Computed values

Crystal & Symmetry & Functional & Remark & Result \\
\hline
CsRb2Br3 & Immm & r2SCAN+rVV10 & - & volume of the unit cell (12 atoms) 509.9 Å³ \\
fcc Kr & Fm$\bar{3}$m, No. 225 & PET-OMat-S+D3(BJ) (machine-learned potential) & - & unit cell volume 207.8 Å³; number of atoms in the cell 4 \\
ScZr$_3$ & Pm$\bar{3}$m, No. 221 & r2SCAN meta-GGA & - & unit cell volume 93.68 Å³; number of atoms in the cell 4 \\
O$_7$Pb$_2$Sb$_2$ & C2/m, No. 12 & Hartree-Fock & - & cell volume 409.0 Å³; number of atoms in the cell 22; volume per atom 18.59 Å³ \\
rutile SnO2 & P42/mnm & DFT (PBEsol) & - & cell volume V (6 atoms) 73.02 Å³ \\
AgSn & P4mm & r2SCAN meta-GGA & - & cell volume (Z = 3) 131.9 Å³ \\
AgNSr$_4$ & P2$_1$/c, No. 14 & r2SCAN meta-GGA & - & unit cell volume (24 atoms) 869.0 Å³ \\
CFe$_2$La$_2$Si$_2$ & C2/m, No. 12 & DFT (PBEsol) & - & unit cell volume 239.2 Å³; number of atoms in the cell 14 \\
rocksalt BrLi & Fm$\bar{3}$m, No. 225 & DFT (PBE) & - & conventional cell volume 167.0 Å³; number of formula units Z 4; volume per atom 20.87 Å³ \\
Ga$_3$Pt$_{12}$Zn & P4/mmm, No. 123 & r2SCAN meta-GGA & - & unit cell volume (16 atoms) 238.2 Å³ \\
SbZr$_3$ & I$\bar{4}$, No. 82 & r2SCAN+rVV10 & - & unit cell volume (Z = 8) 735.4 Å³ \\
LaGd3Cd12 & P-6m2 & MACE-MPA-0 (machine-learned potential) & - & volume of the conventional unit cell (16 atoms) 403.3 Å³ \\
Al$_2$CaNi$_3$ & P6/mmm, No. 191 & r2SCAN meta-GGA & - & volume of the conventional unit cell 89.31 Å³; number of atoms in the cell 6; volume per atom 14.88 Å³ \\
Cl$_3$FeK & C2/m, No. 12 & DFT (PBEsol) & - & unit-cell volume (Z = 4) 529.6 Å³; volume per atom 26.48 Å³ \\
Al$_3$N$_4$Sc & P3m1, No. 156 & SevenNet-l3i5+D3(BJ) (machine-learned potential) & - & volume of the unit cell 90.95 Å³; number of formula units Z 1 \\
BO$_6$Y$_3$ & Cmc2$_1$, No. 36 & r2SCAN meta-GGA & - & volume of the unit cell 486.8 Å³; number of formula units Z 4; volume per atom 12.17 Å³ \\
CH$_4$ & C2/c, No. 15 & PBEsol+D3(BJ) & - & unit cell volume (Z = 4) 155.2 Å³ \\
BeHg$_2$Te$_5$Zn$_2$ & R3m, No. 160 & PBEsol+D3(BJ) & - & volume of the conventional unit cell (hexagonal axes, 30 atoms) 848.2 Å³; volume per atom 28.27 Å³ \\
SnSi5P8 & Pm & r2SCAN+SOC & doubtful: the cells may differ in a second way, such as a distortion that only some of them made, so their differences needn't come from the stated change & unit cell volume 318.1 Å³; number of atoms in the cell 14; volume per atom 22.72 Å³ \\
RbBa2SiO4F & I4/mcm & HSEsol & - & volume of the unit cell 590.8 Å³; number of atoms in the cell 36 \\
Bi3InSe6 & R3m & r2SCAN+rVV10 & - & unit cell volume (hexagonal axes, Z = 3) 843.6 Å³ \\
cubic NaNbO$_3$ & - & r2SCAN meta-GGA & - & cell volume 61.55 Å³; number of atoms in the cell 5 \\
Al$_3$ReSi$_2$Zr$_3$ & P$\bar{6}$2m, No. 189 & BLYP & - & unit cell volume 163.4 Å³; number of atoms in the cell 9 \\
AlMg$_6$Zn & Amm2, No. 38 & r2SCAN meta-GGA & - & volume of the conventional unit cell (Z = 6) 965.3 Å³; volume per atom 20.11 Å³ \\